r2SCAN meta-GGA predicts that Fe2Co2Pd4AsP3 [Fmm2] has a mean As–neighbor distance (5 nearest neighbors) of 2.303 Å.